Gd₅Si₃/Si(001) Schottky contact, with As segregation
functional: DFT-r2SCAN
energy per unit interface area: -0.21 J m-2

CaZn₃Sn₄O₁₂ in Im3̄, 119Sn nuclear gamma resonance (NGR) spectrum
functional: DFT-r2SCAN
Sn isomer shift relative to CaSnO₃ or SnO₂: 0.04 mm/s
tin quadrupole splitting Δ: 0.08 mm/s
electric field gradient Vzz at Sn: -0.92 ×10²¹ V/m²
Sn-site field-gradient asymmetry parameter: 0.00

K3AuO in Pm-3m
functional: HSE06 + SOC
intrinsic conductivity normalised by the relaxation time τ at 900 K: 0.0058 ×10¹⁸ per Ω m s

YRuRhSn in F-43m, (110) surface, 9.2 Å film
functional: DFT-HSE06
remark: doubtful: it includes the strain energy of another functional's geometry
γ_surf: 1.6 J m-2

Hf₂Ag₃In₂ in C2/m
functional: DFT-r2SCAN
absorption cross section per unit volume of a small sphere in water from 400 to 700 nm: 14 μm²/μm³
absorption cross section per unit volume of a small sphere in water from 700 to 1350 nm: 4.9 μm²/μm³

Ge₈Te₇Se in R3m, temperature: 300 K
functional: r2SCAN+rVV10
cubic force at classical thermal amplitudes (% of harmonic): 22
percent 4-phonon contribution to τ⁻¹ of heat-carrying phonons: 11

Sc3CoAl in P63/mmc, on the lattice of Sc3CoIn
functional: DFT-r2SCAN
calculated bandgap: 0.0 eV

hcp ruthenium in P6₃/mmc
functional: DFT-r2SCAN
DOS at the Fermi level: 0.77 per eV per atom

Mg₂AgGa₇ in P4̄m2
functional: DFT-r2SCAN
imaginary part of the interband dielectric function at 0.5 eV: 50
imaginary part of the interband dielectric function at 0.75 eV: 52
imaginary part of the interband dielectric function at 1 eV: 50
imaginary part of the interband dielectric function at 1.25 eV: 35
imaginary part of the interband dielectric function at 1.5 eV: 36
imaginary part of the interband dielectric function at 2 eV: 36

Y₃Mg₃CuAgAl in P6̄
functional: DFT-r2SCAN
average Y Bader charge: 1.50 e
average Mg Bader charge: 1.25 e
average Cu Bader charge: -3.09 e
average Ag Bader charge: -2.50 e
average Al Bader charge: -2.66 e

ZrSn₅N₈ in R3̄m
functional: DFT (LDA)
mean atomic volume: 13 A^3/atom

Sc3Pt2Al in Immm, (100) surface, 3.5 Å film
functional: vdW-DF3-opt1
calculated bandgap: 0.0 eV

BaSrV₄N₈ in P3̄1m
functional: DFT-HSE06
calculated lowest direct bandgap: 2.36 eV
calculated Eg^SOC: 2.27 eV

Na₃NiIn₂O₆ in C2/m
functional: r2SCAN+U
average Na Bader charge: 0.86 e
average Ni Bader charge: 1.41 e
average In Bader charge: 1.87 e
average O Bader charge: -1.29 e

Pt₂Si₃(0001) (P6₃/mmc)/Mo(111) (Im3̄m) junction
functional: r2SCAN+rVV10
work of separation: 4.21 J m-2
shortest interfacial contact distance: 2.46 Å
junction contact potential: 0.201 eV

MgHg₃Te₄ in Pmn2₁
functional: r2SCAN+rVV10
electron effective mass along the c axis: 0.056 m_e
effective electron mass in the a direction: 0.057 m_e
effective mass of electrons along the crystallographic b axis: 0.060 m_e

hexagonal lanthana, Hᵢ-Oᵢ complex
functional: DFT-HSE06
remark: the host may rearrange around H_i–O_i(-3); H_i–O_i(-3) may not be converged
(−1/−3) defect level above the top of the valence band: 3.68 eV
(−1/−3) defect level below the bottom of the conduction band: 1.63 eV

Mo₃B₂ in P4/mbm
functional: DFT-r2SCAN
mean atomic volume: 11 A^3/atom

TiTaO₄ in I4₁md, temperature: 300 K
functional: r2SCAN+U
cubic force at classical thermal amplitudes (% of harmonic): 15
percent 4-phonon contribution to τ⁻¹ of heat-carrying phonons: 7
coherences' conductivity κC as a percentage of total lattice thermal conductivity: 5

Er₃Pt₄ in R3̄
functional: DFT-r2SCAN
ρλ product along the least favorable axis: 28.5 ×10⁻¹⁶ Ω m²

RuAsP in Pmn2₁
functional: r2SCAN shifted to the HSE06 gap
refractive index n (λ → ∞): 4.07
high-frequency relative permittivity: 16.6
589 nm refractive index: 4.96
Δn (long-wavelength limit): 0.461
birefringence (λ = 589 nm): 0.817
E_onset (direct absorption, α = 1/μm): 1.55 eV

TiOsTe in F4̄3m
functional: DFT-PBEsol
mean atomic volume: 19 A^3/atom

PrAuPb in P6₃/mmc
functional: DFT-r2SCAN
ħω_p: 2.44 eV
RMS Fermi velocity: 4.45 ×10⁵ m/s
ρ0λ product: 41.3 ×10⁻¹⁶ Ω m²
ωp,min: 1.70 eV
highest plasma frequency ωp in any direction: 2.74 eV
figure of merit ρλ along the optimal transport axis: 34.9 ×10⁻¹⁶ Ω m²

Sn₄C in P2₁/m
functional: DFT-r2SCAN
ΔHf: 0.1 eV per atom

LiSiB in F-43m, temperature: 300, carriers: electrons, doping: 19
functional: DFT-r2SCAN
thermoelectric power factor (PF) anisotropy ratio, best/worst axis, with electron doping optimised for the best axis (AMSET, T = 300 K): 1.0
peak dimensionless figure of merit for electron carriers at 300 K with an assumed phonon thermal conductivity κph: 0.90
conduction-band deformation potential: 3.3 eV
high-frequency dielectric constant used as input to AMSET: 10.7
zero-frequency dielectric constant ε(0) given to AMSET: 13.2
effective polar phonon energy: 87 meV

Dy₂Rh₂In(112) in Immm
functional: RPBE
C adsorption energy (RPBE): 2.72 eV

Pa₃Rh₃Sb₄ in I4̄3d, point defect C_Sb, growth conditions most conducive to defect formation
functional: r2SCAN with HSE06 band edges
formation energy at the VBM for charge state -1: 4.04 eV

Zr₄C₂AsS in P6̄m2
functional: DFT-r2SCAN
calculated bandgap: 0.0 eV

InGa₃P₃As in R3m, in the InGa₃P₃Sb lattice
functional: GW (G0W0 from r2SCAN)
calculated minimum direct energy gap: 0.835 eV

Ba₃Lu₄O₉ in R32, [112̄0], [11̄00] shear strain component = +5.4%
functional: DFT-PBEsol
E_strain: 8.497 meV atom⁻¹
shearing stress: 3.176 GPa

Ti₆RuBi in Pm3̄, at 6 GPa
functional: DFT (LDA)
remark: doubtful: the average over energy may be far from the value at the Fermi level itself, and can even change the other way
electronic DOS in a window of about ±0.2 eV centered on the Fermi energy: 1.393 states/eV per atom

Ir3Al on amorphous Al2O3
functional: r2SCAN with HSE06 band edges
remark: a learned potential made the glass; doubtful
EF − Ev at the interface: 3.856 eV